Computed values

Ag2 Al3 Co1 [P3m1] by DFT (PBEsol) (remark: another spin order may be lower) → net moment 0.51 μB/formula unit
NpGa2 [Fd-3m] by r2SCAN meta-GGA (remark: another spin order may be lower) → net moment 4.28 μB/formula unit
nickel digermanide (NiGe<sub>2</sub>) [Fm-3m] by r2SCAN meta-GGA → net magnetic moment 0.00 μB per formula unit
Ge1 H2 Mg1 O4 [P2<sub>1</sub>/c] by r2SCAN meta-GGA → total spin moment 0.00 μB/formula unit
Mo1 Zn4 [Im-3m] by DFT-LDA (remark: another spin order may be lower) → magnetic moment per formula unit 1.25 μB
Cl6 Ru1 V2 [R-3] by r²SCAN+rVV10 → magnetic moment 0.00 μB per formula unit
Fe5 Mn1 [P2/m] by r2SCAN meta-GGA (remark: another spin order may be lower) → total spin moment per formula unit 12.19 μB
RbKTlFeO4 [I-4] by PBEsol0 (remark: not the ground state) → net moment per formula unit 5.00 μB
Ga4Si7Se4 [C2] by DFT (PBE) → magnetic moment 0.00 μB/formula unit
Mg(HSO<sub>4</sub>)<sub>2</sub>·H<sub>2</sub>O [P2/c] by r²SCAN+D3 → total magnetic moment 0.00 μB per formula unit
B2 C4 Ca1 [Ama2] by r2SCAN meta-GGA → total spin moment 0.00 μB/formula unit
Fe1 La1 Mg1 O6 Sr1 [Cm] by r²SCAN+rVV10 → M<sub>tot</sub> per f.u. 0.00 Bohr magnetons
Cu1 In1 Se2 Te2 Zn2 [C2] by r²SCAN+rVV10 → magnetic moment 0.00 μB per formula unit
Au1 Bi1 O2 [P2<sub>1</sub>/m] by r2SCAN meta-GGA → net magnetic moment 0.00 μB per formula unit
Cs1 Eu2 F8 [Cmmm] by r2SCAN meta-GGA → total magnetic moment 11.0 μB per formula unit
FeCoNi6 [P4/mmm] by r2SCAN meta-GGA → total magnetic moment 9.48 μB/formula unit
Cd6 Mn1 [Cmcm] by DFT (PBEsol) (remark: another spin order may be lower) → total magnetic moment 3.25 μB per formula unit
Hf2SiO6 [P312] by r2SCAN meta-GGA → magnetic moment 0.00 μB/formula unit
TaNb2CdP2S2 [P-6m2] by r2SCAN meta-GGA → magnetic moment per formula unit 0.00 μB
CuTe2I [P21/c] by r²SCAN+rVV10 → total spin moment 0.00 μB/formula unit
niobium trisulfide-I [P-1] by r²SCAN+rVV10 → magnetic moment 0.00 μB/formula unit
Fe6 Ge5 [C2/m] by r2SCAN meta-GGA → total magnetic moment 12.62 μB/formula unit
Ti6RhGa [P4/mmm] by r2SCAN meta-GGA → magnetic moment 6.05 μB per formula unit
Ag2 Cs2 Mg1 Mn1 S4 [C222] by DFT (PBEsol) (remark: another spin order may be lower) → magnetic moment 5.0 μB per formula unit
Co5 Mo1 [Cmmm] by mBEEF (remark: another spin order may be lower) → total spin moment 7.12 μB/formula unit
Ag3 O4 Pd1 Y1 [C2/m] by r2SCAN meta-GGA → total magnetization 0.00 μB per formula unit
TiPt6Sn [I4/mmm] by r2SCAN meta-GGA → magnetic moment per formula unit 0.00 μB
lithium osmate (LiOsO<sub>3</sub>) [Pnnm] by r2SCAN meta-GGA → net magnetic moment 0.00 μB/formula unit
Cd8 Li3 [R-3m] by r²SCAN+rVV10 → magnetic moment per formula unit 0.00 μB
cubic Ag2O [Pn-3m] by HSE06 hybrid DFT → net moment per formula unit 0.00 μB
C1 Se1 Y2 [R-3m] by r2SCAN meta-GGA → magnetic moment 0.00 μB/formula unit
cesium cadmium triiodide (CsCdI<sub>3</sub>) [Pnma] by r2SCAN meta-GGA → net moment 0.00 μB/formula unit